1. MoY2Sr3O9 (space group P-3m1, trigonal), at the lattice parameters of Ba3Y2MoO9: PBEsol electron band mass 0.80 m₀